Calculated properties

At the PBEsol+SOC level, Mn2NiAl3 in #123 (remark: other calculations of this phase find no net moment) shows a magnetic moment per formula unit of 4.21 μB.
According to WC, Fe2Co5Pd3 in #156 (remark: another spin order may be lower) has a magnetic moment per formula unit of 14.16 μB.
At the r2SCAN level, Sr2PtH6 in #64 shows a magnetic moment per formula unit of 0.00 μB.
According to r2SCAN, BaAlGe in #194 has a magnetic moment per formula unit of 0.00 μB.
At the PBE level, MnCoSn2O6 in #146 (remark: not the ground state) shows a magnetic moment per formula unit of 7.96 μB.
According to r2SCAN, Pb2CoTaO6 in #107 has a magnetic moment per formula unit of 4.0 μB.
According to r2SCAN+rVV10, Cs2TcI6 in #225 has a magnetic moment per formula unit of 0.00 μB.
According to HSE06, AgRh3Ni5 in Fmm2 (remark: another spin order may be lower) has a magnetic moment per formula unit of 7.74 μB.
At the HSE06 level, cobalt sesquioxide in #167 shows a magnetic moment per formula unit of 0.00 μB.
According to r2SCAN, KBaMn4P4 in P4/mmm has a magnetic moment per formula unit of 0.00 μB.
At the r2SCAN level, LaCu2O4 in I41/a (remark: other calculations of this phase find no net moment) shows a magnetic moment per formula unit of 1.00 μB.
At the r2SCAN+rVV10 level, LaBiZnO4 in Pca21 shows a magnetic moment per formula unit of 0.00 μB.
According to SOGGA, La3CoGa3Ge2 in #189 has a magnetic moment per formula unit of 0.26 μB.
At the LDA level, CoCu4Sn in #216 (remark: not the ground state; doubtful) shows a magnetic moment per formula unit of 1.25 μB.
At the r2SCAN level, W2Si in Fddd shows a magnetic moment per formula unit of 0.00 μB.
According to r2SCAN, AlZrTaO6 in #150 has a magnetic moment per formula unit of 0.00 μB.
According to r2SCAN, SrGa2Ge2O8 in P21/c has a magnetic moment per formula unit of 0.00 μB.
According to r2SCAN, Au2ZrAl in #225 has a magnetic moment per formula unit of 0.00 μB.
According to r2SCAN, Li3BaYCd2Sb4 in #11 has a magnetic moment per formula unit of 0.00 μB.
At the r2SCAN level, CsFeO2 in I-42d shows a magnetic moment per formula unit of 0.00 μB.
According to r2SCAN+U, Na3MgCo2O6 in #5 has a magnetic moment per formula unit of 0.00 μB.
According to r2SCAN, Sr2AuAs in Fm-3m has a magnetic moment per formula unit of 0.00 μB.
According to HSE06, CuGa2AsTe2 in Cc has a magnetic moment per formula unit of 0.00 μB.
At the optB88-vdW level, LiBa2RuO6 in #225 shows a magnetic moment per formula unit of 0.31 μB.
According to PBE+U, MnBi2VO6 in C2/c (remark: another spin order may be lower) has a magnetic moment per formula unit of 6.0 μB.
At the r2SCAN level, MgPdCu in #156 shows a magnetic moment per formula unit of 0.00 μB.
According to PBE, SrCaCo2O5 in #47 (remark: other calculations of this phase find no net moment) has a magnetic moment per formula unit of 4.97 μB.
According to HSE03, LiCeS2 in #166 (remark: another spin order may be lower) has a magnetic moment per formula unit of 1.0 μB.
At the LDA level, TiPt3SiGe in P-6m2 (remark: doubtful: the smearing may have much effect on the result) shows a magnetic moment per formula unit of 0.00 μB.
At the PBE level, La2Sc2Pd9Al6 in #166 shows a magnetic moment per formula unit of 0.00 μB.
According to r2SCAN, LiMgF3 in #2 has a magnetic moment per formula unit of 0.00 μB.
At the r2SCAN+rVV10 level, indium antimonate in #109 shows a magnetic moment per formula unit of 0.00 μB.